When NiIr₂Ba [R3m, rhombohedral] is calculated with HSE, the atomic volume is 22.3 Å^3/atom.

We ran r²SCAN+rVV10 on BiSb₂S₅ [C2, monoclinic] and found that its atomic volume is 25.2 Å^3/atom.